Simulation summary

Nb5Mo4Cu (P4/mmm) was studied in r2SCAN, where its unit cell volume equals 163.6 Å³ and its number of atoms in the cell equals 10.

Ca5Si2 (Pbam) was studied in r2SCAN, where its unit cell volume equals 418.7 Å³ and its number of atoms in the cell equals 14.

Within r²SCAN+rVV10, ZnMnO3 (R-3) is found to have a volume of the unit cell (hexagonal axes, Z = 6) of 288.9 Å³.

Within r2SCAN, LiCuPtO4 (Imma) is found to have a unit-cell volume (Z = 4) of 298.8 Å³.

Within PBEsol, 4H-zinc sulphide is found to have a conventional cell volume (Z = 4) of 153.7 Å³ and a volume per atom of 19.22 Å³.

Within optB86b-vdW, antifluorite dicalcium germanide is found to have a unit cell volume (12 atoms) of 364.7 Å³.

MoPd6Au2 (C2/m) was studied in PBEsol, where its cell volume equals 270.9 Å³ and its number of formula units Z equals 2.

potassium chloride was studied in PBE, where its unit cell volume equals 259.5 Å³, its number of atoms in the cell equals 8 and its volume per atom equals 32.43 Å³.